First-principles data

Compound  Space group  Case  Theory  Remark  Result
a-SiO₂-Al₂O₃-CaO (molar ratio 75:19:6)  -  -  r²SCAN+rVV10  a learned potential made the glass  ρ 2.381 g/cm^3; elastic modulus (E) 73.823 GPa; mean cation coordination number 4.124; bond length averaged over all bonds 1.729 angstrom; E_form -3.034 eV per atom
SrFe₃P₄O₁₄(100)  P2₁/c  terminated by half a plane of FeO₂ over O  r²SCAN+U  -  outward displacement of the outermost O atoms relative to the slab centre 0.38 angstrom; outward displacement of the outermost Fe atoms relative to the slab centre -0.34 angstrom
Cu₂GeS₃  Imm2  free carriers (electrons)  HSE06 + SOC  -  (S²σ/τ)_max at T = 300 K 9.4 ×10¹⁰ W/(m K² s); (S²σ/τ)_max at T = 600 K 29 ×10¹⁰ W/(m K² s); (S²σ/τ)_max at T = 900 K 48 ×10¹⁰ W/(m K² s)
ZrFe₄Hf  F4̄3m  -  DFT-PBEsol  -  net magnetization 1.0 μ_B/atom
ZrFe6Sn6  P6/mmm  -  r²SCAN + SOC  -  MAE/V -2.18 MJ/m³; magnetic anisotropy energy (MAE) -0.50 meV per magnetic atom
Al₂Ge₂O₇  C2/c  Ge vacancy (V_Ge)  r²SCAN with HSE06 band edges  further charges may be stable  (-2/-4) defect level above the top of the valence band 4.31 eV; (-2/-4) defect level below the bottom of the conduction band 1.31 eV
Hf₂Ga in contact with GaAs(100)  -  -  r²SCAN with HSE06 band edges  this method failed its lab check  n-SBH 0.58 eV; p-SBH 0.64 eV
V₃CrO₈  P1̄  -  r²SCAN+U  -  formation enthalpy -2.4 eV per atom
Cd₂Sr₅Sb₅F  Cmcm  -  r²SCAN+rVV10  -  Fermi-level DOS including spin-orbit effects 0.08 per eV per atom
InPd₃Sr₂Sb₄  P4̄m2  -  r²SCAN+rVV10  -  unscreened plasma frequency 3.31 eV; Fermi-surface rms average of v_F 5.18 ×10⁵ m/s; λ × ρ_0 25.1 ×10⁻¹⁶ Ω m²; lowest Drude plasma frequency 2.11 eV; plasma frequency along the direction where it is highest 3.77 eV; ρ_0λ along the best axis 19.9 ×10⁻¹⁶ Ω m²
EuCl₄  C2/m  -  r²SCAN+rVV10  -  site-resolved magnetic moment (Eu) 6.20 μB
amorphous Al₂O₃/Ge(100)  -  -  r²SCAN with dielectric-dependent hybrid r²SCAN band edges  a learned potential made the glass; doubtful; this method failed its lab check  valence band offset (VBO, barrier for holes) 3.50 eV
Ac₂NdCs₃Te₆  C2/m  -  r²SCAN+rVV10 shifted to the HSE06 gap  4f levels left out  theoretical E_onset − E_g 0.44 eV; optical absorption edge at 10 μm⁻¹ (direct transitions only) 2.88 eV; α at 589 nm (direct transitions only) 0.00 per μm; ideal solar cell efficiency for a 0.5 μm thick absorber with direct absorption only 6.6 %
AgMnLa₂N  P4/mmm  -  DFT-r2SCAN  -  La 5d contribution to N(E_F) in states per eV per La atom 1.06; La 4f contribution to N(E_F) in states per eV per La atom 0.11; Mn 3d contribution to N(E_F) in states per eV per Mn atom 0.48; Ag 4d contribution to N(E_F) in states per eV per Ag atom 0.10; N 2p contribution to N(E_F) in states per eV per N atom 0.064
PdF2-type CoF₂  -  UUDD spin arrangement  DFT-r2SCAN  -  net magnetization 0.0 μ_B/atom
NiMoTi₂  P4/mmm  -  r²SCAN+SOC  -  mean atomic volume 15 A^3/atom
C₂₀H₁₈N₄  P1̄  -  r²SCAN+rVV10  -  electron DOS mass m_de 4.0 m_e; N_c at 300 K 2e+20 cm^-3; energy distance from the lowest conduction band to the next 0.16 eV; effective mass of holes 6.0 m_e; density of states effective mass of holes 5.1 m_e; VB effective density of states at 300 K 2.9e+20 cm^-3
Ni₃PtRu₃Ge₄  P3m1  neutral Ni vacancy (V_Ni) (site 3 of 3), 33-atom supercell  DFT-r2SCAN  -  mean density of states in a window of roughly ±0.4 eV centred on E_F 0.708 states/eV per atom
Ta₄TiN₅  R3̄m  -  DFT-r2SCAN  -  B_0 348 GPa
LiCs₃Si₄As₄Te₄  R3m  -  DFT-r2SCAN  -  ε_∞ 3.42; min ω_opt(Γ) 9 cm⁻¹; wavenumber of the highest vibrational mode at the Brillouin zone center with TO–LO splitting 443 cm⁻¹; average frequency of the IR-active modes 46 cm⁻¹
CrMgN₂  P6₃/mmc  T = 600 K  DFT-r2SCAN  -  phonon frequency below which 50% of the heat is carried for a grain size of 100 nm 235 cm⁻¹; phonon frequency below which 90% of the heat is carried for a grain size of 100 nm 430 cm⁻¹
PbFCl-type EuOCl  P4/nmm  -  DFT-r2SCAN  -  D(E_F) 0.24 per eV per atom
V2CrMn  P4/mmm  Mo substituting for Mn, 1 in 8  DFT (LDA)  -  mean density of states in a window of roughly ±0.4 eV centred on E_F 0.693 states/eV per atom
NpRaS₃  Pnma  -  r²SCAN+rVV10  -  site-resolved magnetic moment (Np) 2.89 μB